Calculated properties

The (001) surface of TiSi39C40 (Pm) was studied in r2SCAN meta-GGA (remark: may be polar), where its surface formation energy equals 3.65 J/m².

A (111) slab of monoclinic Cu3Pd4 (C2/m) was studied in r2SCAN meta-GGA, where its surface formation energy equals 1.60 J/m².

A (10-1) slab of triclinic ReNb12Bi3O36 (P1) was studied in r2SCAN meta-GGA (remark: may be polar), where its surface formation energy equals 0.88 J/m².

Within r2SCAN meta-GGA, the (101) surface of Ruddlesden-Popper SrLa2Al2O7 (I4/mmm) (ending in half a plane of Sr over O) is found to have a surface formation energy of 1.44 J/m².

Within DFT (PBEsol), a (001) slab of cubic CmAs (Fm-3m) (14.5 Å film) is found to have a surface formation energy of 0.78 J/m².

Within r2SCAN meta-GGA, a (11-23) slab of rhombohedral Zr4O (R-3) is found to have a surface formation energy of 1.90 J/m².

Within r2SCAN meta-GGA, a (131) slab of orthorhombic CoWNb2B3 (Cmcm) is found to have a surface formation energy of 3.33 J/m².

The (100) surface of Na2MgCl4 (Pbam) (ending in Cl over Cl and Na) was studied in r2SCAN meta-GGA, where its surface formation energy equals 0.37 J/m².

A (331) slab of cubic ordered In0.875Ga0.125Sb (F-43m) was studied in r²SCAN+rVV10, where its surface formation energy equals 0.68 J/m².

Within r2SCAN meta-GGA, a (110) slab of tetragonal AlHg2AgTe4 (I-4) (remark: perhaps lowered by a distortion) is found to have a surface formation energy of 0.32 J/m².

The (10-1) surface of Na13Cd2 (P-1) was studied in r²SCAN+rVV10, where its surface formation energy equals 0.31 J/m².

The (310) surface of Cd11In (I41/amd) was studied in r2SCAN meta-GGA (remark: perhaps lowered by a distortion), where its surface formation energy equals 0.48 J/m².

Within r2SCAN meta-GGA, a (110) slab of tetragonal Ta5GeSi2 (I4/mcm) is found to have a surface formation energy of 2.67 J/m².

A (112) slab of orthorhombic RhScSi (Pnma) was studied in r²SCAN+rVV10, where its surface formation energy equals 2.05 J/m².

Within r2SCAN meta-GGA, a (102) slab of monoclinic InZn3AgS5 (P2_1) is found to have a surface formation energy of 0.38 J/m².

A (11-1) slab of monoclinic Ga2In2AsP3 (C2) was studied in r2SCAN meta-GGA, where its surface formation energy equals 0.75 J/m².

The (10-10) surface of RaTiS3 (P63/mmc) was studied in r²SCAN+rVV10, where its surface formation energy equals 0.48 J/m².

Within r2SCAN meta-GGA, the (10-13) surface of Ni2Ge (P63/mmc) (no spin) is found to have a surface formation energy of 1.57 J/m².

A (010) slab of monoclinic In3AsS3 (Cm) (6.1 Å film) was studied in DFT-LDA (remark: doubtful: it includes the strain energy of another functional's geometry), where its surface formation energy equals 0.55 J/m².

A (111) slab of orthorhombic AlMoHf (Cmcm) was studied in r2SCAN meta-GGA, where its surface formation energy equals 2.37 J/m².

A (001) slab of tetragonal ordered MgTe0.2Se0.8 (I-4m2) (half a plane of Te termination above Mg) was studied in r²SCAN+rVV10, where its surface formation energy equals 0.93 J/m².

Within r2SCAN meta-GGA, a (10-10) slab of murchisite (Cr5S6) (P-31c) (Cr3S4 termination above Cr4S4) is found to have a surface formation energy of 0.78 J/m².

Within HSE06 hybrid DFT, a (010) slab of orthorhombic MgBa3Ge2 (Ibam) (23.0 Å film) is found to have a surface formation energy of 0.40 J/m².

A (061) slab of orthorhombic Be2Nb3B4 (Cmmm) was studied in r2SCAN meta-GGA, where its surface formation energy equals 2.77 J/m².

Within r2SCAN meta-GGA, the (110) surface of ZnGa2O4 (Imma) (ending in half a plane of Ga over ZnGaO4) is found to have a surface formation energy of 1.37 J/m².

Within DFT (PBEsol), a (001) slab of tetragonal In5AgLa (P4/mmm) is found to have a surface formation energy of 0.80 J/m².

A (001) slab of orthorhombic K3AsTeS3 (Pnma) was studied in r2SCAN meta-GGA, where its surface formation energy equals 0.23 J/m².

A (111) slab of monoclinic Cs3NpO4(OH)2·3H2O (C2/c) (H (out of OH) termination above O (out of OH), H (out of OH), CsH, H, O (out of OH) and OH) was studied in r2SCAN meta-GGA, where its surface formation energy equals 0.27 J/m².

Within r2SCAN meta-GGA, a (112) slab of tetragonal Ni5Si2 (P4/mmm) (no spin) is found to have a surface formation energy of 2.05 J/m².

A (110) slab of tetragonal ZnZrHfMg (P4mm) (8.7 Å film) was studied in DFT (PBEsol), where its surface formation energy equals 1.56 J/m².

A (11-20) slab of rhombohedral AlGaSe3 (R3c) (12.9 Å film) was studied in DFT (PBEsol) (remark: doubtful: the cells may differ in a second way, such as a distortion that only some of them made, so their differences needn't come from the stated change), where its surface formation energy equals 0.39 J/m².

A (010) slab of orthorhombic Sn2Pb2Ca3SrPo6Te2 (Fmmm) was studied in r2SCAN meta-GGA, where its surface formation energy equals 0.27 J/m².